Simulation summary

compound & symmetry & theory & colour CIELAB (L*) & colour CIELAB (a*) & colour CIELAB (b*) & colour CIELAB (C*) \\
\hline
cubic ScPdCuIn & F-43m & r²SCAN & 72 & 13 & 17 & 22 \\